[HSE06+SOC] BaCaMgSbP (space group Cmc21), positive charge carriers (holes): Seebeck coefficient at 300 K (doping 1e+18 per cm³) = 497 μV/K, Seebeck coefficient at 300 K (doping 1e+19 per cm³) = 302 μV/K, Seebeck coefficient at 300 K (doping 1e+20 per cm³) = 125 μV/K, Seebeck coefficient at 300 K (doping 1e+21 per cm³) = 35 μV/K
[r2SCAN+SOC] orthorhombic AgTaO3, conduction-band electrons: Seebeck coefficient at 300 K (doping 1e+18 per cm³) = -516 μV/K, Seebeck coefficient at 300 K (doping 1e+19 per cm³) = -324 μV/K, Seebeck coefficient at 300 K (doping 1e+20 per cm³) = -175 μV/K, Seebeck coefficient at 300 K (doping 1e+21 per cm³) = -68 μV/K
[r2SCAN+SOC] BaAu2P4 (space group Fddd), conduction-band electrons (remark: The undoped crystal's own electrons and holes change the coefficient by 10 μV/K or more up to 10¹⁹ per cm³ at 600 K and up to 10²⁰ at 900 K, and the second set's often at heavier doping and lower temperature too. Those values, of which some even have their sign reversed, hang on the gap, and on giving electrons and holes the same relaxation time. r2SCAN usually makes a gap too narrow. HSE06 gives these bands a gap of 0.74 eV): Seebeck coefficient at 300 K (doping 1e+18 per cm³) = -550 μV/K, Seebeck coefficient at 300 K (doping 1e+19 per cm³) = -353 μV/K, Seebeck coefficient at 300 K (doping 1e+20 per cm³) = -171 μV/K, Seebeck coefficient at 300 K (doping 1e+21 per cm³) = -56 μV/K
[HSE06+SOC] SrCaZnN2 (space group I4mm), electrons: Seebeck coefficient at 300 K (doping 1e+18 per cm³) = -401 μV/K, Seebeck coefficient at 300 K (doping 1e+19 per cm³) = -222 μV/K, Seebeck coefficient at 300 K (doping 1e+20 per cm³) = -145 μV/K, Seebeck coefficient at 300 K (doping 1e+21 per cm³) = -89 μV/K
[r2SCAN+SOC] PtO (space group P42/mmc), electrons (remark: The undoped crystal's own electrons and holes change the coefficient by 10 μV/K or more up to 10²⁰ per cm³ at 300 K, up to 10²¹ at 600 K and up to 10²¹ at 900 K, and the second set's often at heavier doping and lower temperature too. Those values, of which some even have their sign reversed, hang on the overlap, and on giving electrons and holes the same relaxation time. r2SCAN can close a real gap): Seebeck coefficient at 300 K (doping 1e+18 per cm³) = 19 μV/K, Seebeck coefficient at 300 K (doping 1e+19 per cm³) = 16 μV/K, Seebeck coefficient at 300 K (doping 1e+20 per cm³) = -16 μV/K, Seebeck coefficient at 300 K (doping 1e+21 per cm³) = -56 μV/K
[r2SCAN+SOC] PdSe (space group P42/m), holes (remark: The undoped crystal's own electrons and holes change the coefficient by 10 μV/K or more up to 10²⁰ per cm³ at 300 K, up to 10²¹ at 600 K and up to 10²¹ at 900 K, and the second set's often at heavier doping and lower temperature too. Those values, of which some even have their sign reversed, hang on the overlap, and on giving electrons and holes the same relaxation time. r2SCAN can close a real gap. HSE06 gives these bands a gap of 0.29 eV): Seebeck coefficient at 300 K (doping 1e+18 per cm³) = 10 μV/K, Seebeck coefficient at 300 K (doping 1e+19 per cm³) = 16 μV/K, Seebeck coefficient at 300 K (doping 1e+20 per cm³) = 56 μV/K, Seebeck coefficient at 300 K (doping 1e+21 per cm³) = 74 μV/K
[r2SCAN+SOC] Cu2InGaTe2Se2 (space group C2), positive charge carriers (holes) (remark: The undoped crystal's own electrons and holes change the coefficient by 10 μV/K or more up to 10¹⁹ per cm³ at 600 K and up to 10¹⁹ at 900 K, and the second set's often at heavier doping and lower temperature too. Those values, of which some even have their sign reversed, hang on the gap, and on giving electrons and holes the same relaxation time. r2SCAN usually makes a gap too narrow. HSE06 gives these bands a gap of 0.84 eV): Seebeck coefficient at 300 K (doping 1e+18 per cm³) = 430 μV/K, Seebeck coefficient at 300 K (doping 1e+19 per cm³) = 252 μV/K, Seebeck coefficient at 300 K (doping 1e+20 per cm³) = 117 μV/K, Seebeck coefficient at 300 K (doping 1e+21 per cm³) = 50 μV/K
[HSE06+SOC] Li2C2O4 (space group P21/c), conduction-band electrons: Seebeck coefficient at 300 K (doping 1e+18 per cm³) = -709 μV/K, Seebeck coefficient at 300 K (doping 1e+19 per cm³) = -511 μV/K, Seebeck coefficient at 300 K (doping 1e+20 per cm³) = -312 μV/K, Seebeck coefficient at 300 K (doping 1e+21 per cm³) = -119 μV/K
[HSE06+SOC] CaAg6F8 (space group R-3), electrons: Seebeck coefficient at 300 K (doping 1e+18 per cm³) = -416 μV/K, Seebeck coefficient at 300 K (doping 1e+19 per cm³) = -225 μV/K, Seebeck coefficient at 300 K (doping 1e+20 per cm³) = -75 μV/K
[r2SCAN+SOC] LiGaRh4O8 (space group F-43m), conduction-band electrons (remark: The undoped crystal's own electrons and holes change the coefficient by 10 μV/K or more up to 10¹⁸ per cm³ at 900 K, and the second set's often at heavier doping and lower temperature too. Those values hang on the gap, and on giving electrons and holes the same relaxation time. r2SCAN usually makes a gap too narrow. HSE06 gives these bands a gap of 2.67 eV): Seebeck coefficient at 300 K (doping 1e+18 per cm³) = -515 μV/K, Seebeck coefficient at 300 K (doping 1e+19 per cm³) = -319 μV/K, Seebeck coefficient at 300 K (doping 1e+20 per cm³) = -140 μV/K, Seebeck coefficient at 300 K (doping 1e+21 per cm³) = -38 μV/K
[HSE06+SOC] ScAlCO (space group P63mc), positive charge carriers (holes): Seebeck coefficient at 300 K (doping 1e+18 per cm³) = 569 μV/K, Seebeck coefficient at 300 K (doping 1e+19 per cm³) = 372 μV/K, Seebeck coefficient at 300 K (doping 1e+20 per cm³) = 184 μV/K, Seebeck coefficient at 300 K (doping 1e+21 per cm³) = 62 μV/K
[HSE06+SOC] β-Li2TiO3, conduction-band electrons: Seebeck coefficient at 300 K (doping 1e+18 per cm³) = -653 μV/K, Seebeck coefficient at 300 K (doping 1e+19 per cm³) = -456 μV/K, Seebeck coefficient at 300 K (doping 1e+20 per cm³) = -263 μV/K, Seebeck coefficient at 300 K (doping 1e+21 per cm³) = -99 μV/K